trigonal Si3N4(10-10) covered by cubic SiC2N4(110) | r²SCAN+rVV10 | work of separation 0.892 J/m² | shortest distance across 1.72 Å | interface dipole -0.477 eV
BiTiSbO6 (P312) | r²SCAN | energy of formation -2.09 eV per atom
Fe–Cr–Si–B metallic glass (73 at.% Fe, 6 at.% Cr, 5 at.% Si and 16 at.% B) | r²SCAN (remark: a learned potential made the glass) | harmonic heat capacity (100 K) 0.237 J/(g K) | harmonic heat capacity (150 K) 0.338 J/(g K) | harmonic heat capacity (200 K) 0.399 J/(g K) | harmonic heat capacity (250 K) 0.436 J/(g K) | harmonic heat capacity (300 K) 0.460 J/(g K) | harmonic heat capacity (400 K) 0.487 J/(g K)
ZnIn2SnP4 (I-4) | HSE06 | highest vibration at Γ, without the longitudinal shift, in HSE06 357 cm⁻¹ | strength of the strongest infrared line in HSE06 1574 km/mol per formula unit | strength per volume of all the infrared lines in HSE06 14.64 km/mol per Å³ | share of the strongest infrared line in the strength of all, in HSE06 56 % | frequency of the strongest infrared line in HSE06 308 cm⁻¹
Fe2NiPd (Cmmm) | EAM (force field) | lowest optical phonon at the zone centre (negative if imaginary) 77.32 cm⁻¹
Bi7Cu16NbO32 (C2) | r²SCAN+U | bulk modulus 157 GPa
L11 AgSbTe2, valence-band holes | r²SCAN + SOC (remark: The undoped crystal's own electrons and holes change the coefficient by 10 μV/K or more up to 10²¹ per cm³ at 300 K, up to 10²¹ at 600 K and up to 10²¹ at 900 K, and the second set's often at heavier doping and lower temperature too. Those values hang on the overlap, and on giving electrons and holes the same relaxation time. r2SCAN can close a real gap. HSE06 gives these bands no gap) | Seebeck coefficient at 900 K (doping 1e+18 per cm³) 16 μV/K | Seebeck coefficient at 900 K (doping 1e+19 per cm³) 17 μV/K | Seebeck coefficient at 900 K (doping 1e+20 per cm³) 21 μV/K | Seebeck coefficient at 900 K (doping 1e+21 per cm³) 40 μV/K
Ca5Pt2 (C2/c) | r²SCAN | rms displacement along one axis at 0 K (Ca) 0.057 Å | rms displacement along one axis at 0 K (Pt) 0.039 Å
Ba2Ca2BiSbO (I4mm), at 300 K | r²SCAN+rVV10 | frequency below which heat is carried (50%) 38 cm-1 | frequency below which heat is carried (90%) 149 cm-1
Rh5Cu (Cm) | r²SCAN | net moment 0.34 μB per atom
Sr2MnPt4Si3 (P-4m2) | r²SCAN | quadrupole coupling size (Mn) 30.5 MHz | highest NQR line (Mn) 9.14 MHz
Sc2Mg3AgAu2 (P-4m2) | r²SCAN | field gradient Vzz (Sc) -0.49 ×10²¹ V/m² | field gradient's asymmetry (Sc) 0.67 | quadrupole coupling size (Sc) 2.61 MHz | highest NQR line (Sc) 0.534 MHz | field gradient Vzz (Ag) 0.77 ×10²¹ V/m² | field gradient's asymmetry (Ag) 0.00
CaCuIn3 (I4mm) | r²SCAN | permittivity at 633 nm (ε1) -5.3 | permittivity at 633 nm (ε2) 26
Na3Ce2YSe6 (C2/m) | r²SCAN+rVV10 | mean Bader charge (Na) 0.86 e | mean Bader charge (Ce) 1.80 e | mean Bader charge (Y) 1.97 e | mean Bader charge (Se) -1.36 e
AuAl (P-6m2) | HSE12s | volume 18.6 Å³ per atom
RbSbOF4 (P21/m) | r²SCAN+rVV10 | volume 15.4 Å³ per atom
Sr2CoAlO6 (Fm-3m) | r²SCAN | calculated band gap 0.00 eV
Y2Pt4Ge3Si (P-4m2) | r²SCAN | calculated band gap with spin-orbit coupling 0.00 eV
In4SeS5 (Pmmn) | r²SCAN | density 4.69 g/cm³ | energy above competing phases 69 meV/atom | cohesive energy 3.37 eV/atom
C3H3F3LiNO3S (P21/c) | r²SCAN+rVV10 | hole mass (at 4° from a) 14 m_e
GeTe2 (101) surface (I-42d), terminated by half a plane of Te over Te and Ge, from the bulk band edges | HSE06 | surface ionization energy 5.03 eV
Ti3WC4 (R-3m) | r²SCAN | nearest neighbours (Ti–C) 2.15 Å | nearest neighbours (W–C) 2.17 Å
MnFe3P4 (Pm) | r²SCAN | shear modulus 132 GPa | Young's modulus 310 GPa | Poisson ratio 0.17 | density 6.23 g/cm³ | hydrostatic bulk modulus 155 GPa | universal anisotropy index 0.32
CaFeSi (P4/nmm) | r²SCAN | log moment slope with log volume 0.66 | hydrostatic bulk modulus 62.1 GPa